AlCu3O6Rh2 (C2/m) by HSEsol (remark: doubtful: it includes the strain energy of another functional's geometry) => energy of mixing ΔE_mix (reference states: CuRhO2 and CuAlO2, both in space group R-3m) -2.558 meV atom⁻¹